First-principles data

At the r²SCAN level, the (010) orthorhombic MgZr<sub>3</sub>Pt<sub>2</sub>PdAl<sub>2</sub> surface (Amm2) (6.2 Å thick layer) shows an average nearest-neighbor distance ⟨d<sub>NN</sub>⟩ of 2.670 Å, a film thickness (nucleus to nucleus) of 4.745 Å and a min. internuclear distance of 2.590 Å. According to r²SCAN, orthorhombic In<sub>6</sub>PAs<sub>5</sub> (C222) (+3% (100) biaxial strain, out-of-plane dimension fixed) has an average nearest-neighbor distance ⟨d<sub>NN</sub>⟩ of 2.666 Å, a min. In–1NN distance of 2.630 Å and a first-shell In bond distance (max.) of 2.698 Å. According to r²SCAN, rhombohedral Y<sub>2</sub>ScGaN<sub>4</sub> (R3m) (with the lattice vectors of Y<sub>2</sub>ScInN<sub>4</sub>) has an average nearest-neighbor distance ⟨d<sub>NN</sub>⟩ of 2.351 Å and an average of the 6 shortest interatomic distances from the Ga site of 2.290 Å. At the HSE level, the (010) monoclinic Pb<sub>3</sub>Sn<sub>2</sub>S<sub>5</sub> surface (C2/m) (8.2 Å thick layer) shows an average nearest-neighbor distance ⟨d<sub>NN</sub>⟩ of 2.673 Å, a film thickness (nucleus to nucleus) of 6.772 Å and a min. internuclear distance of 2.594 Å. At the r²SCAN level, the (11-20) rhombohedral YZrPSe surface (R3m) (7.5 Å thick layer) shows an average nearest-neighbor distance ⟨d<sub>NN</sub>⟩ of 2.591 Å, a film thickness (nucleus to nucleus) of 6.069 Å and a min. internuclear distance of 2.451 Å. According to GGA-PBEsol, FeCo2Pt4Ni (P2/m) (+1% biaxial strain in the (100) plane, other dimensions held) has an average nearest-neighbor distance ⟨d<sub>NN</sub>⟩ of 2.633 Å, a min. Ni–1NN distance of 2.635 Å and a first-shell Ni bond distance (max.) of 2.698 Å. According to GGA-PBEsol, a (100) film of LaPdAuGe<sub>2</sub> (~9 Å thick, indexed on the ordered crystal's axes, outermost Au replaced by Cd) has an average nearest-neighbor distance ⟨d<sub>NN</sub>⟩ of 2.650 Å, a distance between the outermost atomic planes of 7.489 Å and a nearest-neighbour distance from a substitution site to the rest of the slab of 2.676 Å. According to r²SCAN, rhombohedral Sb<sub>5</sub>Ga<sub>3</sub>N<sub>4</sub>As<sub>4</sub> (R3m) (with the lattice vectors of In<sub>5</sub>Ga<sub>3</sub>N<sub>4</sub>As<sub>4</sub>) has an average nearest-neighbor distance ⟨d<sub>NN</sub>⟩ of 2.298 Å and a Sb-site bond distance averaged over the first neighbor shell of 2.377 Å. According to GGA-PBEsol, tetragonal Fe<sub>2</sub>Mg<sub>2</sub>OTe<sub>3</sub> (P-4m2) (UUDD spin arrangement) has an average nearest-neighbor distance ⟨d<sub>NN</sub>⟩ of 2.351 Å. At the HSE level, rhombohedral KInBr<sub>3</sub> (R3) (with the lattice vectors of KInCl<sub>3</sub>) shows an average nearest-neighbor distance ⟨d<sub>NN</sub>⟩ of 2.786 Å and a Br-site bond distance averaged over the first neighbor shell of 2.661 Å. At the GGA-PBEsol level, rhombohedral FeIr<sub>2</sub>Zn (R-3m) (UUDD spin arrangement) shows an average nearest-neighbor distance ⟨d<sub>NN</sub>⟩ of 2.589 Å. At the r²SCAN level, the (11-20) rhombohedral Ti<sub>2</sub>V<sub>2</sub>CN<sub>3</sub> surface (R-3m) (5.9 Å thick layer) shows an average nearest-neighbor distance ⟨d<sub>NN</sub>⟩ of 1.937 Å, a film thickness (nucleus to nucleus) of 4.567 Å and a min. internuclear distance of 1.870 Å. According to r²SCAN, the (110) monoclinic HgPb<sub>2</sub>Br<sub>4</sub> surface (C2/m) (4.2 Å thick layer) has an average nearest-neighbor distance ⟨d<sub>NN</sub>⟩ of 2.866 Å, a film thickness (nucleus to nucleus) of 3.525 Å and a min. internuclear distance of 2.762 Å. According to GGA-PBEsol, Co2Ag3Cu3 (Amm2) (+1.5% shear strain between [010] and [001]) has an average nearest-neighbor distance ⟨d<sub>NN</sub>⟩ of 2.528 Å, a min. Ag–1NN distance of 2.625 Å and a first-shell Ag bond distance (max.) of 2.952 Å. At the r²SCAN level, the (11-20) surface of HfPdNiAl (P63mc) (10.4 Å film) shows an average nearest-neighbor distance ⟨d<sub>NN</sub>⟩ of 2.507 Å, a film thickness (nucleus to nucleus) of 8.387 Å and a min. internuclear distance of 2.369 Å. At the r²SCAN level, rhombohedral Au<sub>2</sub>SnSb<sub>2</sub> (R-3m) (+3% (0001) biaxial strain, out-of-plane dimension fixed) shows an average nearest-neighbor distance ⟨d<sub>NN</sub>⟩ of 2.910 Å, a min. Sb–1NN distance of 2.921 Å and a first-shell Sb bond distance (max.) of 3.110 Å.